Computed values

TaNb4TiC3 (tantalum niobium titanium carbide) (Cm) was studied in r2SCAN meta-GGA, where its conventional cell volume equals 249.1 Å³ and its number of atoms in the cell equals 18.
Within DFT (PBEsol), NaBeP (sodium beryllium phosphide) (P4/nmm) is found to have a unit cell volume (6 atoms) of 93.74 Å³.
Within DFT (PBEsol), rock-salt TaC (Fm-3m) is found to have a unit cell volume of 87.51 Å³ and a number of formula units Z of 4.
Within r2SCAN meta-GGA, SrCaIBr3 (P21) is found to have a conventional cell volume (12 atoms) of 406.6 Å³ and a volume per atom of 33.88 Å³.
CsLiCl2 (cesium lithium chloride) (P4/nmm) was studied in optPBE-vdW, where its volume of the unit cell equals 230.6 Å³, its number of atoms in the cell equals 8 and its volume per atom equals 28.82 Å³.
Sc3SbO (Pm-3m) was studied in r2SCAN+rVV10, where its conventional cell volume equals 85.95 Å³ and its number of formula units Z equals 1.
the La-Ag-Zn compound LaAgZn2 (F-43m) was studied in DFT (PBEsol), where its conventional cell volume (16 atoms) equals 325.0 Å³.
Na2LiTlI4 (sodium lithium thallium iodide) (Cmmm) was studied in DFT (PBEsol), where its unit cell volume (Z = 2) equals 527.6 Å³.
SZO (SrZrO3) (P4/mbm) was studied in r2SCAN meta-GGA, where its cell volume V equals 139.6 Å³ and its number of atoms in the cell equals 10.
Within r2SCAN meta-GGA, LiScRhSb (F-43m) is found to have a volume of the conventional unit cell of 263.6 Å³ and a number of formula units Z of 4.
CuGaSSe (Ama2) was studied in DFT (PBE), where its unit cell volume (32 atoms) equals 677.3 Å³.
lanthanum oxyiodide (LaOI) (P4/nmm) was studied in r2SCAN+rVV10, where its volume of the conventional unit cell (6 atoms) equals 157.6 Å³ and its volume per atom equals 26.26 Å³.
Within DFT (PBEsol), the Y-Zn-Cd-In compound Y3Zn2CdIn6 (C2/m) is found to have a cell volume V of 532.4 Å³ and a number of formula units Z of 2.
Li2ZnO2 (P-3m1) was studied in DFT (PBEsol), where its unit-cell volume (5 atoms) equals 43.25 Å³.
SnHg4Se2Te3 (R3m) was studied in PET-OMAD-S (machine-learned potential), where its cell volume (hexagonal axes, Z = 3) equals 776.2 Å³.
Ag3AuIn2Ga2Te8 (P2) was studied in r2SCAN+rVV10, where its volume of the unit cell (16 atoms) equals 505.8 Å³.